Computed values

| Formula | Space group | Method | Remark | Result |
|---|---|---|---|---|
| Bi-V | - | PBEsol | - | cell volume 59.89 Å³; number of atoms in the cell 2; volume per atom 29.94 Å³ |
| CrZn₁₂ | #204 | HSE06 | not the ground state; doubtful | cell volume (Z = 2) 413.9 Å³ |